At the DFT code (rVV10) level, CHA-SiO2 (2 CF2 bridges) shows a static permittivity of 3.03, a binding of H2O of 46.4 kJ/mol and a density of 1.59 g/cm³.